r²SCANh, of the electrons alone, at long wavelengths gives Li2AgAuS2 (C2/m) a refractive index anisotropy (Δn) of 0.568 and a real part of the refractive index of 2.327.
r²SCANh, of the electrons alone, at long wavelengths predicts that BiZrO4 (P-1) has a refractive index anisotropy (Δn) of 0.090 and a real part of the refractive index of 2.291.
r²SCAN, of the electrons alone, at long wavelengths gives LaTiO2N (Ima2) a refractive index anisotropy (Δn) of 0.158 and a real part of the refractive index of 2.616.
HSE06+D3, of the electrons alone, at long wavelengths predicts that WTe2 (P6_3/mmc) has a refractive index anisotropy (Δn) of 0.835 and a real part of the refractive index of 3.919.
r²SCANh, of the electrons alone, at long wavelengths predicts that SrCa3La2Sb2O12 (P1) has a refractive index anisotropy (Δn) of 0.025 and a real part of the refractive index of 1.911.
r²SCAN+U, of the electrons alone, at long wavelengths predicts that Na5Ca3Sb2O10 (P1) has a refractive index anisotropy (Δn) of 0.111 and a real part of the refractive index of 1.860.
r²SCAN, of the electrons alone, at long wavelengths gives Ba12Hf6Zr5TiO36 (P4/mmm) a refractive index anisotropy (Δn) of 0.000 and a real part of the refractive index of 2.124.
r²SCAN0, of the electrons alone, at long wavelengths predicts that trirutile-type Li2TiF6 has a refractive index anisotropy (Δn) of 0.020 and a real part of the refractive index of 1.492.
r²SCANh, of the electrons alone, at long wavelengths gives HP-Bi2O3 (P31c) a refractive index anisotropy (Δn) of 0.036 and a real part of the refractive index of 2.444. Experimentally, Bi2O3 (cubic) has a refractive index of 2.42 (at 589 nm).
r²SCANh, of the electrons alone, at long wavelengths predicts that Cu2CdSiTe3S (Cm) has a refractive index anisotropy (Δn) of 0.125 and a real part of the refractive index of 2.926.
r²SCAN+U, of the electrons alone, at long wavelengths gives VO2F (Pmm2) a refractive index anisotropy (Δn) of 0.821 and a real part of the refractive index of 1.991.